Ni9Ge (P4/m, #83) by DFT (PBEsol) => cell volume V 106.0 Å³, number of atoms in the cell 10, volume per atom 10.60 Å³